La2CuMnO6 in P-1, No. 2 / r2SCAN+U / maximum local magnetic moment 2.67 μ_B / magnetization 0.00 T / ferromagnetic stabilization energy relative to the lowest competing magnetic order -6 meV per magnetic atom
CuCl2·2H2O in Pmna / r2SCAN+rVV10 shifted to the HSE06 gap / real part of the refractive index for E ∥ a at 589 nm 1.69 / index of refraction for b-polarized light (589 nm) 1.72 / refractive index at 589 nm for light polarized along c 1.80; vs expt.: refractive index 1.684 (orthorhombic), refractive index 1.644 (eriochalcite, at 589 nm)
Nd2Br3 in C2/m, No. 12 / HSE06 hybrid DFT (remark: 4f levels left out) / calculated smallest direct band-gap energy E_g,dir 1.09 eV
(H3O)VF6 in P-1, No. 2 / r2SCAN+SOC / valence-band spin splitting 0.00 meV / valence-band spin-splitting coefficient α 0.00 eV Å / conduction-electron spin splitting 0.00 meV / spin-splitting parameter α of the conduction band 0.00 eV Å
Mg6CoTe2 in P-62m, No. 189 / r2SCAN meta-GGA / average volume of magnesium atoms by Bader partitioning 8.0 Å³ / average volume of cobalt atoms by Bader partitioning 54.1 Å³ / average volume of tellurium atoms by Bader partitioning 49.2 Å³
cubic K2TeCl6 / r2SCAN+rVV10 / ΔE_hull 15 meV atom⁻¹ / cohesive energy of the solid 2.87 eV atom⁻¹ / mass density 2.75 g cm⁻³ / SOC-corrected formation energy -1.501 eV atom⁻¹; vs expt.: K2TeCl6 (phase not stated): density 2.645 g/cm³
cubic GaSb(110) covered by monoclinic Lu2SiO5(10-1) / r2SCAN+rVV10 / work of separation W_sep 0.338 J/m^2 / shortest nearest-neighbour distance across the interface 2.04 angstrom / interface dipole barrier -0.331 eV
monoclinic ZrO2 in P21/c, No. 14, at 15 GPa / DFT (PBEsol) / lowest optical phonon frequency at Γ (imaginary shown as negative) 189.0 cm-1 / average lattice thermal conductivity at 300 K 17.29 W/(m K) / orientation-averaged phonon thermal conductivity at 300 K for isotopically pure material 17.55 W/(m K); vs expt.: ZrO2 (monoclinic, P21/c) at ambient pressure: thermal conductivity 7.1 W/(m K) (ceramic, 298 K)
SrMg3In2 in C2/m, No. 12 / r2SCAN meta-GGA / reflectance at a wavelength of 450 nm 66 % / reflectance at a wavelength of 550 nm 61 % / reflectance at a wavelength of 633 nm 62 % / reflectance at a wavelength of 650 nm 62 %
β-ThCl4 / PET-OMat-S (machine-learned potential) / formation energy per atom -2.38 eV atom⁻¹; vs expt.: formation enthalpy -1186.2 kJ/mol (298 K)
Ir2SbAsSe2 in P21, No. 4 / DFT (PBEsol) / lowest optical phonon frequency at Γ (imaginary shown as negative) 105.0 cm-1 / average ε_∞ 18.00 / n_∞ (orientational average) 4.242
C11H10N4O3 in P-1, No. 2 / r2SCAN+rVV10 / ΔE_hull 219 meV atom⁻¹ / cohesive energy of the solid 5.09 eV atom⁻¹ / mass density 1.58 g cm⁻³
ScIn3O6 in Pcca / r2SCAN meta-GGA / mass density 6.29 g cm⁻³ / formation energy with respect to competing phases 16 meV atom⁻¹ / cohesive energy of the solid 5.16 eV atom⁻¹
AgCu2AsTe4 in I-42m, No. 121 / Boltzmann equation in r2SCAN (remark: without scattering by electrons) / κ_L anisotropy (max/min) at 300 K from the r²SCAN phonon BTE 1.37 / lattice thermal conductivity along the least conductive direction at 300 K (BTE, r2SCAN) 2.14 W/(m K) / Tr(κ_L)/3 at 300 K from DFT (r2SCAN) and the Boltzmann transport equation 2.67 W/(m K)
Ge2Bi2Se5, 2D slab, +1% biaxial strain in its plane / mTASK (remark: doubtful: the cell may not be fully relaxed) / calculated E_g (direct) 1.311 eV
HfZrAg2Ge4 in P4mm / r2SCAN meta-GGA / Hf 5d projected DOS at the Fermi level (states/eV per Hf atom) 0.67 / Zr 4d projected DOS at the Fermi level (states/eV per Zr atom) 0.73 / Ag 4d projected DOS at the Fermi level (states/eV per Ag atom) 0.069 / Ge 4s projected DOS at the Fermi level (states/eV per Ge atom) 0.020 / Ge 4p projected DOS at the Fermi level (states/eV per Ge atom) 0.27